Simulation summary

Pb$_{2}$S$_{3}$Zn (space group Immm) | DFT-PBEsol | formation energy: -0.50 eV per atom
Ti2RuO7 (space group Cmc21) | r²SCAN+rVV10 | density: 4.71 g/cm³ | energy above competing phases: 68 meV/atom | cohesive energy: 5.99 eV/atom
HLiS (space group Ama2), on the lattice of LiHSe | r²SCAN+D4 | static dielectric constant: 5.7
In$_{3}$Ir$_{2}$Sr$_{4}$ (space group C2/m) | DFT (r2SCAN) | shear modulus: 20.6 GPa | Young's modulus: 52.5 GPa | Poisson ratio: 0.28 | density: 6.71 g/cm³ | hydrostatic bulk modulus: 37.1 GPa | universal anisotropy index: 1.3
Ag$_{3}$GaSr (space group I4mm) | DFT (r2SCAN) | plasma frequency: 5.44 eV | rms Fermi velocity: 7.65 ×10⁵ m/s | resistivity times mean free path: 13.6 ×10⁻¹⁶ Ω m² | lowest plasma frequency: 5.27 eV | highest plasma frequency: 5.52 eV | resistivity times mean free path along best axis: 13.0 ×10⁻¹⁶ Ω m²
VRu2Ga (space group Fm-3m), neutral Ga-on-V antisite, 32-atom cell, from the pure elements | DFT-PBEsol | formation energy: 0.66 eV
ZrPdAuGa (space group F-43m) | DFT (r2SCAN) | states at the Fermi level: 0.39 per eV per atom
ordered Mg$_{2}$NiGa$_{0.5}$Al$_{0.5}$ (space group P-6m2) | DFT (r2SCAN) | resistivity times mean free path along worst axis: 34.9 ×10⁻¹⁶ Ω m²